crystal, space group, system, theory, result
TaCoGe, P4/nmm, +1.5% uniaxial strain along [001], r2SCAN meta-GGA, lowest zone-center optical phonon frequency (negative if imaginary) 90.70 1/cm
GaCu2Rh, P4/mmm, uniaxial [110] strain of +2%, HSE06 hybrid DFT, lowest zone-center optical phonon frequency (negative if imaginary) 142.2 1/cm
GaPt2Hf, P63/mmc, (11-20) in-plane biaxial strain of -0.75%, r2SCAN meta-GGA, lowest zone-center optical phonon frequency (negative if imaginary) 61.49 1/cm
AlIn6As7, R3m, -, r2SCAN meta-GGA, "lowest zone-center optical phonon frequency (negative if imaginary) 26.53 1/cm; κ_l,avg (300 K) 17.64 W/m-K; 300 K lattice thermal conductivity (LTC) transverse to the c axis 19.26 W/m-K; lattice thermal conductivity κ_L along c at room temperature 14.39 W/m-K; mean phonon thermal conductivity κ_ph at room temperature, excluding phonon-isotope scattering 17.67 W/m-K"
Al2In3Sb5, I-4m2, -, r2SCAN meta-GGA, "lowest zone-center optical phonon frequency (negative if imaginary) 37.49 1/cm; κ_l,avg (300 K) 11.51 W/m-K; 300 K lattice thermal conductivity (LTC) transverse to the c axis 13.44 W/m-K; mean phonon thermal conductivity κ_ph at room temperature, excluding phonon-isotope scattering 11.61 W/m-K"
GaCuHf4, I422, -, HSE06 hybrid DFT, lowest zone-center optical phonon frequency (negative if imaginary) 90.67 1/cm
Al4NAs3, Amm2, (010) in-plane biaxial strain of +2%, HSE06 hybrid DFT, lowest zone-center optical phonon frequency (negative if imaginary) -129.6 1/cm
hexagonal chromium disilicide, -, (0001) in-plane biaxial strain of -3%, DFT (PBEsol), lowest zone-center optical phonon frequency (negative if imaginary) 210.1 1/cm
Hg3MgS4, P3m1, applied [1-100]–[0001] shear of +6.75%, DFT (PBEsol), lowest zone-center optical phonon frequency (negative if imaginary) 22.02 1/cm
Pb3Zn2Te5, C2/m, -, PET-OMAD-S (machine-learned potential), lowest zone-center optical phonon frequency (negative if imaginary) -49.54 1/cm
L12 Ni3Pt, -, (001) in-plane biaxial strain of +1.5%, PET-OMat-S (machine-learned potential), lowest zone-center optical phonon frequency (negative if imaginary) 142.8 1/cm
titanium difluoride, R3m, -, HSE06+D3, lowest zone-center optical phonon frequency (negative if imaginary) 316.8 1/cm
SiGe3O8, P-4, (001) in-plane biaxial strain of -2.4%, MACE-MPA-0 (machine-learned potential), lowest zone-center optical phonon frequency (negative if imaginary) 43.52 1/cm
CoPdO2 delafossite, -, -, PET-MAD-S 1.6 (machine-learned potential), lowest zone-center optical phonon frequency (negative if imaginary) 151.9 1/cm
Ag2Au, C2/m, (001) in-plane biaxial strain of -1.5%, r2SCAN meta-GGA, lowest zone-center optical phonon frequency (negative if imaginary) 46.42 1/cm
Al2Ag2La, I4/mmm, (110) in-plane biaxial strain of +1.5%, DFT (PBEsol), lowest zone-center optical phonon frequency (negative if imaginary) 56.78 1/cm